Formula & Symmetry & Case & Method & Remark & Result \\
\hline
Bi$_2$SmO$_4$Cl & P4/mmm & electron transport & r2SCAN + spin-orbit coupling & - & Seebeck coefficient at room temperature and a carrier concentration of 1e+18 cm⁻³ -352 μV K⁻¹; Seebeck coefficient at room temperature and a carrier concentration of 1e+19 cm⁻³ -168 μV K⁻¹; Seebeck coefficient at room temperature and a carrier concentration of 1e+20 cm⁻³ -49 μV K⁻¹ \\
Ta$_2$C(0001)/Cu(111) interface & - & - & r2SCAN+rVV10 & - & interface separation energy 4.50 J/m^2; shortest interatomic distance across the interface 2.50 Å; contact potential across the interface 0.13 eV \\
ZnSnN2 & P-4m2 & temperature: 300 & r²SCAN & - & lattice thermal conductivity along the most conductive direction at room temperature (BTE, r2SCAN) 65.94 W/(m K); directionally averaged lattice thermal conductivity κ$_l$ at room temperature for a monoisotopic composition (Peierls–Boltzmann equation, r2SCAN) 73.84 W/(m K); relative weight of four-phonon processes in the scattering of heat-conducting phonons at room temperature (r2SCAN Boltzmann transport) 5.6 %; phonon mean free path at 50% cumulative lattice thermal conductivity at room temperature (BTE, r2SCAN) 147.4 nm; aa component of the lattice thermal conductivity tensor at room temperature (BTE with r2SCAN force constants) 65.94 W/(m K); r2SCAN lattice thermal conductivity κ$_L$ in the b direction at room temperature from the phonon Boltzmann equation 65.94 W/(m K) \\
RuMgLa$_2$Ba & P4/mmm & - & r²SCAN & - & D(E$_F$) 0.70 per eV per atom \\
Rb2PtC2 & P-3m1 & - & r2SCAN + spin-orbit coupling & The undoped crystal's own electrons and holes change the coefficient by 10 μV/K or more up to 10¹⁹ per cm³ at 900 K, and the second set's often at heavier doping and lower temperature too. Those values hang on the gap, and on giving electrons and holes the same relaxation time. r2SCAN usually makes a gap too narrow. HSE06 gives these bands a gap of 1.49 eV & 600 K conductivity-to-relaxation-time ratio (undoped) 0.0037 ×10¹⁸ per Ω m s; 900 K conductivity-to-relaxation-time ratio (undoped) 0.12 ×10¹⁸ per Ω m s \\
CrY$_6$Ge$_2$S$_{14}$ & P1 & - & r²SCAN & - & shear modulus of elasticity 29.1 GPa; E 76.0 GPa; Poisson coefficient 0.30; density ρ 4.03 g/cm^3; modulus of hydrostatic compression 61.4 GPa; universal anisotropic index 2.3 \\
ZnNi$_3$Y$_2$ & P6$_3$/mmc & - & r²SCAN & - & average Y Bader charge 1.47 e; average Ni Bader charge -0.84 e; average Zn Bader charge -0.41 e \\
MoBa$_2$N$_3$ & Cmce & - & r²SCAN & - & lightness (L*) 51; a* (CIELAB colour) 9; yellowness (b*) -6; colour coordinate C* (CIELAB) 11 \\
CaMo5O8 & P21/c & - & HSE & - & calculated smallest direct gap 0.75 eV; density ρ 6.78 g/cm^3 \\
Am$_3$SbO$_7$ & P-1 & - & r²SCAN & - & cell volume per atom 14.3 Å3/atom \\
CuPd$_2$Sr$_2$ & Immm & - & r²SCAN & - & reflectance at a wavelength of 450 nm 43 %; reflectance at a wavelength of 550 nm 44 %; reflectance at a wavelength of 633 nm 48 %; reflectance at a wavelength of 650 nm 48 % \\
Pd$_3$Ni$_3$Co$_2$ & P2/m & - & DFT-LDA & doubtful: it includes the strain energy of another functional's geometry & mixing enthalpy with respect to R-3m CoNi$_3$ and R-3m CoPd$_3$ 40.58 meV/atom \\
CdSb$_2$S$_4$ & C2/m & - & r2SCAN+rVV10 & - & Cd-site V$_{zz}$ -2.38 ×10²¹ V/m²; η of the EFG at Cd 0.76; Sb-site V$_{zz}$ -21.5 ×10²¹ V/m²; η of the EFG at Sb 0.16; absolute value of the nuclear quadrupole coupling constant of antimony 283 MHz; highest pure quadrupole resonance frequency of antimony 84.3 MHz \\
Ca3Zn2Ga3 & Cmcm & - & r²SCAN & - & unscreened Drude plasma energy 3.68 eV; lowest bare plasma energy over all polarisations 2.94 eV; lowest plasmon energy ħω_pl 12.61 eV; localized surface plasmon resonance quality factor −ε$_1$/ε$_2$ at 633 nm 0.36; solar absorptance α$_s$ (opaque) 40 %; daylight transmission at 10 nm thickness 26 % \\
FeSbS & Pbca & - & r²SCAN & - & average Fe Bader charge 0.38 e; average Sb Bader charge 0.37 e; average S Bader charge -0.74 e \\
CrAl$_2$InSe$_6$ & C2/c & - & r²SCAN & - & single-crystal elastic constant C44 37.8 GPa; single-crystal elastic constant C55 32.7 GPa; single-crystal elastic constant C66 27.5 GPa; single-crystal elastic constant C15 3.8 GPa; single-crystal elastic constant C25 7.6 GPa; single-crystal elastic constant C35 -8.3 GPa \\